First-principles data

| Compound | Symmetry | Case | Functional | Remark | Result |
|---|---|---|---|---|---|
| AsGe2P3Zn2 | C2 | - | DFT-r2SCAN | - | electronic dielectric constant 11.2; ionic permittivity 1.63; refractive index (RI) 3.34; Δn 0.051; reflectance R (hν < E_g) 0.291; electronic dipole polarizability 30.2 Å³ per formula unit |
| CaSe2 | C2/c | - | DFT (LDA) | - | V/N 23.9 Å³ per atom |
| Ga4SnS7 | Pc | Ga vacancy, site 2a at 0.5 0.07 0.0 | DFT-HSE06 | further charges may be stable | E(3+/1+) - E_VBM 0.43 eV; E_CBM - E(3+/1+) 2.81 eV; E(1+/1-) - E_VBM 0.82 eV; E_CBM - E(1+/1-) 2.42 eV; E(1-/3-) - E_VBM 1.75 eV; E_CBM - E(1-/3-) 1.50 eV |
| R3m InSe(0001) on Cmcm Ta3N5(001) | - | - | r2SCAN+rVV10 | - | work of separation 0.447 J m-2; shortest interfacial contact distance 2.96 Å; interfacial dipole -0.386 eV |